| crystal | space group | method | result |
|---|---|---|---|
| YAl6Si18O2N30 | P1 | r²SCAN | gap slope with pressure 2.0 meV/GPa; calculated gap slope with log volume -0.42 eV; calculated least direct gap slope with log volume -0.42 eV; hydrostatic bulk modulus 214 GPa |
| CsAsCl6 | F-43m, cubic | r²SCAN | energy of formation -1.07 eV/atom |